Compound, Symmetry, Method, Result
B3CV2W2, No. 8, DFT-r2SCAN, volume of the unit cell 152.4 Å³; number of atoms in the cell 16
At2Cs5H3, No. 12, r2SCAN+rVV10, cell volume (Z = 2) 854.6 Å³; volume per atom 42.73 Å³
Na2ZnO2, P21/c, vdW-DF-cx, cell volume (Z = 4) 267.7 Å³
Hf3S3Se2Te, No. 1, PET-OMat-S+D3(BJ) (machine-learned potential), volume of the conventional unit cell (Z = 1) 216.3 Å³
AgF6Rb2Ru, No. 225, DFT-r2SCAN, unit cell volume 665.1 Å³; number of formula units Z 4
Cr4AlGeC2, P-6m2, DFT-r2SCAN, unit cell volume 90.80 Å³; number of atoms in the cell 8
Ni, I4/mmm, EAM (force field), unit cell volume 21.81 Å³; number of atoms in the cell 2; volume per atom 10.90 Å³
B4As3N, P-43m, GFN1-xTB (tight binding), cell volume V (Z = 1) 90.10 Å³
Ba4Si23, No. 223, DFT-r2SCAN, cell volume V (Z = 2) 1110 Å³; volume per atom 20.56 Å³
rhombohedral Sb, No. 166, DFT-HSE06, cell volume (hexagonal axes) 187.0 Å³; number of atoms in the cell 6
AgSn2, No. 140, DFT-r2SCAN, unit-cell volume (Z = 4) 284.5 Å³
Li2MnF6, P321, r2SCAN+U, unit cell volume (27 atoms) 275.9 Å³
PbZn4Se5, Imm2, DFT-r2SCAN, unit cell volume (20 atoms) 506.9 Å³
Al3GaTa6Zn2, No. 5, DFT-r2SCAN, conventional cell volume (24 atoms) 390.0 Å³
Na2InGaO4, I-4, DFT-HSE06, unit cell volume 230.6 Å³; number of atoms in the cell 16; volume per atom 14.41 Å³
Cu5Ga2Ni, No. 55, DFT-r2SCAN, volume of the unit cell 190.9 Å³; number of atoms in the cell 16
HgPd4PtSe, No. 123, DFT-r2SCAN, unit cell volume 116.3 Å³; number of atoms in the cell 7
Lu2O2Te, No. 164, r2SCAN+rVV10, cell volume V 88.10 Å³; number of formula units Z 1
Hf4InPt4Sb2Tl, No. 82, OFR2, volume of the unit cell 504.7 Å³; number of atoms in the cell 24; volume per atom 21.03 Å³
Au2Cu8Ge, No. 12, DFT-r2SCAN, volume of the unit cell 299.9 Å³; number of formula units Z 2; volume per atom 13.63 Å³
AuBa4Bi2Cu, No. 123, PET-OMat-S (machine-learned potential), unit cell volume (Z = 1) 297.6 Å³; volume per atom 37.20 Å³
MgNRh, No. 131, MS-B86bl, unit cell volume 80.78 Å³; number of formula units Z 2
Na2O4RaSi, No. 121, DFT-r2SCAN, volume of the unit cell (Z = 2) 234.4 Å³
BN, No. 187, DFT (LDA), cell volume V 34.20 Å³; number of atoms in the cell 4
spinel Fe2O4Zn, -, DFT-PBE, unit cell volume (56 atoms) 613.2 Å³
MgPb5, No. 140, DFT-r2SCAN, unit cell volume (24 atoms) 737.3 Å³
Hf3SeTe2, No. 155, PET-OMat-S (machine-learned potential), "unit cell volume (hexagonal axes, Z = 3) 401.4 Å³"
hcp Al, No. 194, DFT-PBE, unit cell volume (2 atoms) 33.02 Å³; volume per atom 16.51 Å³
AlAs3Ga2, No. 156, DFT-PBEsol, unit-cell volume 272.6 Å³; number of atoms in the cell 12; volume per atom 22.72 Å³
OSnTi, No. 156, r2SCAN+rVV10, unit cell volume 55.56 Å³; number of atoms in the cell 3
trigonal CTi2, No. 166, DFT-r2SCAN, cell volume (hexagonal axes) 118.7 Å³; number of atoms in the cell 9
Al2Ca3Si2, No. 71, DFT-PBEsol, cell volume V 333.6 Å³; number of atoms in the cell 14